At the HSE06 level, Sn_In in Rh2O3(II)-type diindium trioxide shows a (+1/0) defect level above the top of the valence band of 2.46 eV and a (+1/0) defect level below the bottom of the conduction band of 0.01 eV.
According to rev-vdW-DF2, trigonal WHfSSe₂Te (No. 156) has a mean atomic volume of 23.1 Å³ per atom.
At the PBEsol level, CdMg4S2Se3 (Imm2) shows a lowest optical-branch frequency at the BZ center (negative for an imaginary mode) of 41.27 cm⁻¹.
At the r2SCAN level, monoclinic CoAsP (No. 14) shows a pressure coefficient of the band gap dE_g/dP of 0.5 meV/GPa, a calculated slope of Eg versus the natural logarithm of volume of -0.07 eV, a calculated aV (lowest direct gap) of 0.26 eV and an inverse volume compressibility of 157 GPa.
According to r2SCAN+rVV10 with HSE06 band edges, Ni(100)/B₆O(011̄2) (remark: this method failed a lab check: a barrier's change between two metals on one substrate) has an electron Schottky barrier of 1.43 eV and a hole Schottky barrier of 1.37 eV.
According to r2SCAN with spin–orbit coupling, conduction electrons in monoclinic Hg₃TeSe₂ (No. 9) (remark: The undoped crystal's own electrons and holes change the coefficient by 10 μV/K or more up to 10¹⁸ per cm³ at 300 K, up to 10¹⁹ at 600 K and up to 10¹⁹ at 900 K, and the second set's often at heavier doping and lower temperature too. Those values hang on the gap, and on giving electrons and holes the same relaxation time. r2SCAN can close a real gap. HSE06 gives these bands a gap of 0.01 eV) has a Seebeck coefficient at room temperature and a carrier concentration of 1e+18 cm⁻³ of -68 uV/K, a Seebeck coefficient at room temperature and a carrier concentration of 1e+19 cm⁻³ of -81 uV/K and a Seebeck coefficient at room temperature and a carrier concentration of 1e+20 cm⁻³ of -24 uV/K.
At the PBEsol level, monoclinic ordered MnSi₀.₅Ge₀.₅ (No. 4) ((001) in-plane biaxial strain of -1.6%) shows a DOS near EF (about ±0.2 eV) of 0.684 states/eV per atom, a DOS spin polarization near EF of -41.17 %, a highest spin moment of any atom of 1.044 μ_B, a strain energy per atom of 8.691 meV atom⁻¹ and a mean in-plane normal stress in the tension-positive convention of -7.335 GPa.
At the r2SCAN+rVV10 level, tetragonal CsLi₂I₃ (No. 115) shows a number of 5p electrons per cesium atom in filled states of 6.0, an occupied Cs 5p band centre relative to the VBM of -7.29 eV, a number of 5p electrons per iodine atom in filled states of 5.7 and an occupied I 5p band centre relative to the VBM of -0.97 eV.
At the r2SCAN level, NbAs (P4/nmm) shows a lowest optical-branch frequency at the BZ center (negative for an imaginary mode) of 103.8 cm⁻¹.
At the r2SCAN level, InB2N2Sb (P3m1) shows a calculated bandgap of 0.00 eV.
At the r2SCAN+rVV10 level, rhombohedral gallium monotelluride (GaTe) (No. 166) shows a m* of holes parallel to the (001) plane of 0.80 mₑ and a hole effective mass along the c axis of 0.11 mₑ. In the lab, GaTe (monoclinic, C2/m) shows a hole mass of 1.34 m_e.
According to PBEsol+DMFT, Ru2CoNi2Al3 (R3m) (+3% uniaxial strain along [1-100]) has a largest lasting magnetic moment of any d shell in the paramagnetic regime of 1.681 μ_B and a max. instantaneous d moment of 1.924 μ_B.